Computed values

SnCoRu₂ (Fm3̄m, #225) by PET-OMat-S (machine-learned potential) → cell volume (Z = 4) 236.1 Å³
AgTe (Pmmn, #59) by r²SCAN+D4 → cell volume 103.4 Å³, number of formula units Z 2